{"formula": "HfGeSiN₄", "sg": "I2₁2₁2₁, #24", "case": "neutral V_Ge, 28-atom cell, chemical potentials of the pure elements", "xc": "DFT (PBEsol)", "remark": "doubtful: the cell, or its vacuum, may be too small for this result", "formation energy [eV]": 5.44}
{"formula": "Co₅Ni₂Al₇", "sg": "P1̄, #2", "case": "neutral V_Ni, 28-atom cell, chemical potentials of the pure elements", "xc": "DFT (r2SCAN)", "remark": "doubtful", "formation energy [eV]": 1.41}
{"formula": "Ba₂LaNbO₆", "sg": "P2₁/c, #14", "case": "neutral Nb_La, 40-atom cell, chemical potentials of the pure elements", "xc": "GAM", "remark": "doubtful: it includes the strain energy of another functional's geometry", "formation energy [eV]": 3.05}
{"formula": "Mo₃Zn₂N", "sg": "P4₁32, #213", "case": "neutral V_Zn, Zn-rich limit", "xc": "r²SCAN+rVV10", "formation energy [eV]": 1.60}
{"formula": "GaTi₃N₂", "sg": "P6₃/mmc, #194", "case": "neutral V_Ga, Ga-rich limit", "xc": "DFT (r2SCAN)", "formation energy [eV]": 2.96}
{"formula": "Ti3TaSn2", "sg": "P-3m1", "case": "neutral Ta vacancy, 54-atom cell, from the pure elements", "xc": "DFT (PBEsol)", "formation energy [eV]": 1.77}
{"formula": "Zr₅Sb₃P", "sg": "P6₃/mcm, #193", "case": "neutral V_P, 36-atom cell, chemical potentials of the pure elements", "xc": "hybrid DFT (HSE06)", "remark": "doubtful: it includes the strain energy of another functional's geometry", "formation energy [eV]": 1.70}
{"formula": "Ag2Cu3In", "sg": "P3m1", "case": "neutral Cu vacancy (site 1 of 6), 48-atom cell, from the pure elements", "xc": "DFT (PBEsol)", "remark": "doubtful", "formation energy [eV]": 0.57}
{"formula": "TaFe4Al3", "sg": "P4/mmm", "case": "neutral Ta-on-Al antisite (next to 5 Al, 8 Fe and 1 Ta), 32-atom cell, from the pure elements", "xc": "r²SCAN+rVV10", "remark": "doubtful: it includes the strain energy of another functional's geometry", "formation energy [eV]": -0.46}
{"formula": "LaY₃As₄", "sg": "Cmmm, #65", "case": "neutral Y_La, 32-atom cell, chemical potentials of the pure elements", "xc": "DFT-LDA", "remark": "doubtful: it includes the strain energy of another functional's geometry", "formation energy [eV]": 0.07}
{"formula": "Cd4Te3Se", "sg": "P-43m", "case": "neutral Te vacancy, Te-rich", "xc": "r²SCAN+rVV10", "formation energy [eV]": 2.80}
{"formula": "Au₄Zn₃In", "sg": "P4/mmm, #123", "case": "neutral V_Au, 32-atom cell, chemical potentials of the pure elements", "xc": "hybrid DFT (HSE06)", "remark": "doubtful: it includes the strain energy of another functional's geometry", "formation energy [eV]": 0.43}
{"formula": "Zr3CuAl3Ge2", "sg": "P-62m", "case": "neutral Al vacancy, 27-atom cell, from the pure elements", "xc": "r²SCAN+SOC", "formation energy [eV]": 1.98}
{"formula": "CoAl₃", "sg": "P3̄m1, #164", "case": "neutral V_Al (3-fold site), Al-rich case, periodic cell with 36 atoms", "xc": "PET-OMat-S (machine-learned potential)", "formation energy [eV]": 1.51}
{"formula": "ordered InTe₀.₃₇₅Se₀.₂₅S₀.₃₇₅", "sg": "Cm, #8", "case": "neutral In_Te (site 1 of 3), 48-atom cell, chemical potentials of the pure elements", "xc": "r²SCAN+SOC", "remark": "doubtful: it includes the strain energy of another functional's geometry", "formation energy [eV]": 0.35}
{"formula": "Pb₇SnSe₃Te₅", "sg": "P1, #1", "case": "neutral Se_Pb (site 5 of 7), 32-atom cell, chemical potentials of the pure elements", "xc": "vdW-DF-cx", "remark": "doubtful: it includes the strain energy of another functional's geometry", "formation energy [eV]": 2.08}